monoclinic RhAg2CaF8 [No. 10] was studied in HSE06, where its calculated electronic band gap equals 0.1 eV.

cubic ZnCa3O [No. 221] was studied in r2SCAN, where its calculated electronic band gap equals 0.0 eV.

trigonal ZrHf2SSe5 [No. 156] (lattice fixed to that of Hf2TiSSe5) was studied in HISS, where its calculated electronic band gap equals 1.0 eV.

triclinic C13H10N2O3 [No. 2] was studied in HSE06, where its calculated electronic band gap equals 2.8 eV.

Within r2SCAN, trigonal Pb2SiGe2C [No. 156] is found to have a calculated electronic band gap of 0.0 eV.

Within HISS, tetragonal AuY2LiO2Te2 [No. 115] (under uniaxial strain of +0.8% in the [100] direction) is found to have a calculated electronic band gap of 1.7 eV.

A configurationally random alloy of Pb0.057Zn0.943Se [No. 216] was studied in HSE06, where its calculated electronic band gap equals 1.9 eV.

Within M06-SX, rhombohedral HgZnSc6N2 [No. 155] is found to have a calculated electronic band gap of 0.0 eV.

Within HSE06, orthorhombic RbCs2F3 [No. 71] is found to have a calculated electronic band gap of 7.3 eV.

tetragonal Ag2SrSi2 [No. 139] was studied in MS-PBEl, where its calculated electronic band gap equals 0.0 eV.

Within HSE06, monoclinic Sn5Se4 [No. 14] is found to have a calculated electronic band gap of 0.3 eV.

Within DD-RSH-CAM with spin-orbit coupling, orthorhombic dicalcium germanide is found to have a calculated electronic band gap of 0.6 eV.

Within HSE06, tetragonal SnCd2SiAs4 [No. 82] is found to have a calculated electronic band gap of 0.8 eV.

hexagonal Ga2RaO4 [No. 173] was studied in r2SCAN, where its calculated electronic band gap equals 3.5 eV.

orthorhombic ZnSiN2 [Pna21] was studied in HSE06, where its calculated electronic band gap equals 4.8 eV.

Within v2-sregTM, Ti8C2N3 [C2/m] (at 6 GPa) is found to have a calculated electronic band gap of 0.0 eV.

Within HSE06, monoclinic TaS4I [No. 15] is found to have a calculated electronic band gap of 0.0 eV.

α-PbO2-type GeO2 [Pbcn] (+1.5% shear strain between [010] and [100]) was studied in PBEsol, where its calculated electronic band gap equals 1.9 eV. As measured, unstrained GeO2 (amorphous) has an optical gap of 5.63 eV.

Within HSE06, Mo2CrSi6 [C222] is found to have a calculated electronic band gap of 0.6 eV.

Within HSE06, trigonal VCoAsO6 [No. 163] is found to have a calculated electronic band gap of 2.2 eV.

rhombohedral Ir7Gd3B2 [No. 166] was studied in r2SCAN, where its calculated electronic band gap equals 0.0 eV.

O1-nickel dioxide was studied in GW (G0W0@r²SCAN), where its calculated electronic band gap equals 1.9 eV.

Within HSE06, monoclinic Cu2Ba3As4 [No. 12] is found to have a calculated electronic band gap of 0.0 eV.

Within LDA, Sr2PtZnN [P4/mmm] (on the lattice of Sr2NiZnN) is found to have a calculated electronic band gap of 0.0 eV.